First-principles data

r²SCAN+SOC predicts that Co3 Ru1 Zr4 (Pmmm, no. 47) has a spin part of the magnetisation of 0.28 T.
r²SCAN+rVV10 predicts that the (01-15) C3 O1 Y8 surface (R-3m, no. 166) (top layer 2 Y, then CO and, on the other side, top layer 2 Y, then 2 C) has a mean surface excess energy per unit area of 1.26 J/m² and a tensile surface stress averaged over both faces and all in-plane directions of 1.2 N/m.
HSE06+D3 gives zinc-blende CdSe (F-43m) an E_f of -0.69 eV atom⁻¹. Experiment gives CdSe (P63mc) a formation enthalpy of -136.1 kJ/mol (298 K).
r2SCAN meta-GGA gives Bi1 Cs2 In7 (P-4m2, no. 115) a volume-normalized absorption cross section of a small nanosphere in water (400–700 nm) of 18 μm²/μm³ and a volume-normalized absorption cross section of a small nanosphere in water (700–1350 nm) of 5.8 μm²/μm³.